Calculated properties

With r2SCAN+SOC, we obtain for hexagonal AsGaHf₄N₂ (space group P-6m2) a near-Fermi-level density of states (DOS, window half-width ≈ 0.2 eV) of 0.304 states/eV per atom.
Calculations on trigonal Ir₂Ni (space group P-3m1) with DFT-PBEsol yield a near-Fermi-level density of states (DOS, window half-width ≈ 0.2 eV) of 1.307 states/eV per atom, an average vF of 3.904 10⁵ m/s, a G_Hill of 181.3 GPa, a Young's modulus E in the Hill approximation of 460.5 GPa, an elastic constant C11 of 629.6 GPa and an elastic constant C12 of 225.0 GPa.
With DFT-HSE06, we obtain for Lu3Pb7 (space group Cmmm) (remark: doubtful) a near-Fermi-level density of states (DOS, window half-width ≈ 0.2 eV) of 0.404 states/eV per atom.
With MS2, we obtain for VRh (space group Cmmm) (+4.5% biaxial strain in the (100) plane, other dimensions held) a near-Fermi-level density of states (DOS, window half-width ≈ 0.2 eV) of 0.505 states/eV per atom and an average vF of 3.075 10⁵ m/s.
Calculations on Ta6MoW3 (space group Amm2) with r2SCAN+D3(BJ) yield a near-Fermi-level density of states (DOS, window half-width ≈ 0.2 eV) of 0.794 states/eV per atom.
Calculations on hexagonal Ba₃NSn(11-20) surface (space group P6₃/mmc) (11.3-Å-thick slab) with rev-vdW-DF2 yield a near-Fermi-level density of states (DOS, window half-width ≈ 0.2 eV) of 0.817 states/eV per atom.
Calculations on tetragonal Mn₅Ta₄V (space group P4/mmm) (biaxially strained by +2% in the (001) plane) with DFT-HSE06 yield a near-Fermi-level density of states (DOS, window half-width ≈ 0.2 eV) of 0.190 states/eV per atom, a ΔE vs. the undeformed cell of 19.54 meV/atom and a mean in-plane stress (negative in compression) of 10.97 GPa.
With DFT-PBEsol, we obtain for rhombohedral Fe₃MnSi₄ (space group R3) a near-Fermi-level density of states (DOS, window half-width ≈ 0.2 eV) of 0.782 states/eV per atom, a near-EF spin polarization of -20.67 % and a maximum local spin moment of 0.513 Bohr magnetons.
Calculations on Ti6CrSb2 (space group Amm2) (at 9 GPa) with DFT-PBEsol (remark: doubtful: the average over energy may be far from the value at the Fermi level itself, and can even change the other way) yield a near-Fermi-level density of states (DOS, window half-width ≈ 0.2 eV) of 1.065 states/eV per atom.
With DFT-r2SCAN, we obtain for cubic CuO₃Y (space group Pm-3m) a near-Fermi-level density of states (DOS, window half-width ≈ 0.2 eV) of 0.199 states/eV per atom, a G_Hill of 95.74 GPa, a Young's modulus E in the Hill approximation of 248.6 GPa, an elastic constant C11 of 381.4 GPa, an elastic constant C12 of 117.1 GPa and an elastic constant C44 of 77.00 GPa.
With DFT (LDA), we obtain for TiMoReS6 (space group Cm) (at 4.5 GPa) a near-Fermi-level density of states (DOS, window half-width ≈ 0.2 eV) of 0.201 states/eV per atom.
With optB88-vdW, we obtain for orthorhombic SiTa (space group Cmmm) a near-Fermi-level density of states (DOS, window half-width ≈ 0.2 eV) of 0.432 states/eV per atom and an average vF of 8.004 10⁵ m/s.